Calculated properties

compound & space group & functional & result \\
\hline
strontium digermanide & I4$_1$/amd & PBEsol & cell volume V 298.0 Å³; number of atoms in the cell 12 \\
CdZnPbO4 & Pmma & r²SCAN & unit cell volume 189.6 Å³; number of formula units Z 2 \\